{"formula": "Ta4W3Ru", "sg": "Im-3m", "case": "spin-orbit: if heavy", "xc": "the Boltzmann equation for a metal (r2SCAN, scaled by Ziman's formula, with PBEsol's spin-orbit correction)", "r2SCAN Ziman electron-phonon resistivity at 77 K, SOC-corrected where applicable [μΩ·cm]": 0.89}